CsRb4K3I8 [R-3m] by r2SCAN+rVV10 -> energy above the hull (EAH) 13 meV/atom, E_coh per atom 2.86 eV per atom, mass density 3.50 g/cm^3, ΔH_f (incl. SOC) -1.688 eV per atom
C12H8Cl2O9Pb2S2 [P-1] by r2SCAN+rVV10 -> energy above the hull (EAH) 245 meV/atom, E_coh per atom 4.92 eV per atom, mass density 3.29 g/cm^3, ΔH_f (incl. SOC) -0.568 eV per atom
Na5TlO4 [Pbca] by DFT-r2SCAN -> energy above the hull (EAH) 0.0 meV/atom, E_coh per atom 3.22 eV per atom, mass density 4.12 g/cm^3, ΔH_f (incl. SOC) -1.335 eV per atom
Na3Y2PuO6 [C2/m] by DFT-r2SCAN -> energy above the hull (EAH) 17 meV/atom, E_coh per atom 5.57 eV per atom, mass density 5.72 g/cm^3, ΔH_f (incl. SOC) -2.922 eV per atom
Cs2Sr2AsP [P4mm] by r2SCAN+rVV10 -> energy above the hull (EAH) 1 meV/atom, E_coh per atom 2.98 eV per atom, mass density 3.85 g/cm^3
Cs2AgCeCl6 [Fm-3m] by r2SCAN+U -> energy above the hull (EAH) 4 meV/atom, mass density 3.69 g/cm^3
HgCd4Se5 [R3m] by r2SCAN+rVV10 -> energy above the hull (EAH) 7 meV/atom, E_coh per atom 2.58 eV per atom, mass density 6.08 g/cm^3, ΔH_f (incl. SOC) -0.626 eV per atom
C12H9ClN2O4S [Cc] by r2SCAN+rVV10 -> energy above the hull (EAH) 394 meV/atom, E_coh per atom 4.95 eV per atom, mass density 1.70 g/cm^3
Hf2Rh2BiSb [Pm] by DFT-r2SCAN -> energy above the hull (EAH) 1 meV/atom, E_coh per atom 5.63 eV per atom, mass density 11.74 g/cm^3, ΔH_f (incl. SOC) -0.870 eV per atom
Tl5InCl6 [C2/m] by r2SCAN+rVV10 -> energy above the hull (EAH) 55 meV/atom, E_coh per atom 2.99 eV per atom, mass density 5.82 g/cm^3, ΔH_f (incl. SOC) -1.057 eV per atom
Y2O2Te [P63/mmc] by DFT-r2SCAN -> energy above the hull (EAH) 82 meV/atom, E_coh per atom 6.41 eV per atom, mass density 5.89 g/cm^3, ΔH_f (incl. SOC) -3.170 eV per atom
C10H14O3 [P21] by r2SCAN+rVV10 -> energy above the hull (EAH) 125 meV/atom, E_coh per atom 4.71 eV per atom, mass density 1.40 g/cm^3
Cs2KCmI6 [Fm-3m] by r2SCAN+rVV10 -> energy above the hull (EAH) 54 meV/atom, E_coh per atom 3.19 eV per atom, mass density 4.34 g/cm^3, M_tot 7 μB per formula unit, ΔH_f (incl. SOC) -1.632 eV per atom
Ce2PH2Cl [P-3m1] by DFT-r2SCAN -> energy above the hull (EAH) 16 meV/atom, E_coh per atom 4.36 eV per atom, mass density 5.26 g/cm^3
CaYb(CN2)Cl2 [Cm] by DFT-r2SCAN -> energy above the hull (EAH) 0.0 meV/atom, E_coh per atom 5.15 eV per atom, mass density 4.24 g/cm^3, ΔH_f (incl. SOC) -1.725 eV per atom
Co2Fe3Sb(PO4)6 [P1] by r2SCAN+U -> energy above the hull (EAH) 23 meV/atom, mass density 3.70 g/cm^3, ΔH_f (incl. SOC) -2.132 eV per atom
LiPaAsN [P4/nmm] by DFT-r2SCAN -> energy above the hull (EAH) 0.0 meV/atom, E_coh per atom 5.42 eV per atom, mass density 8.18 g/cm^3, ΔH_f (incl. SOC) -1.531 eV per atom
La2NHTe [I-4m2] by DFT-r2SCAN -> energy above the hull (EAH) 0.0 meV/atom, E_coh per atom 5.04 eV per atom, mass density 6.34 g/cm^3, ΔH_f (incl. SOC) -1.591 eV per atom
Rb3HoY2Se6 [C2/m] by r2SCAN+rVV10 (remark: 4f levels left out) -> energy above the hull (EAH) 0.0 meV/atom, mass density 4.95 g/cm^3
Na2SrSnS4 [R3c] by DFT-r2SCAN -> energy above the hull (EAH) 19 meV/atom, E_coh per atom 3.75 eV per atom, mass density 3.21 g/cm^3, ΔH_f (incl. SOC) -1.371 eV per atom; vs experiment: density 3.248 g/cm³ (trigonal, calculated from X-ray cell)
RbCeRuH6 [F-43m] by DFT-r2SCAN -> energy above the hull (EAH) 24 meV/atom, E_coh per atom 3.21 eV per atom, mass density 4.94 g/cm^3
Rb6SbO5Cl [F-43m] by r2SCAN+rVV10 -> energy above the hull (EAH) 84 meV/atom, E_coh per atom 3.43 eV per atom, mass density 3.44 g/cm^3, ΔH_f (incl. SOC) -1.633 eV per atom
BaCuAs2O7 [P21/c] by r2SCAN+U -> energy above the hull (EAH) 0.0 meV/atom, mass density 4.80 g/cm^3
Y2MnTe4 [Fd-3m] by r2SCAN+rVV10 -> energy above the hull (EAH) 28 meV/atom, E_coh per atom 4.50 eV per atom, mass density 5.19 g/cm^3, ΔH_f (incl. SOC) -1.329 eV per atom